{"compound": "CoAuTe2", "space_group": "#166", "method": "DFT-r2SCAN", "resistivity–mean free path product along the worst axis [×10⁻¹⁶ Ω m²]": 51.3, "spin polarization of the current [%]": 40}
{"compound": "RbTlSnI4", "space_group": "I4mm", "method": "r2SCAN+rVV10", "valence-band hole effective mass within the ab plane [m0]": 0.078}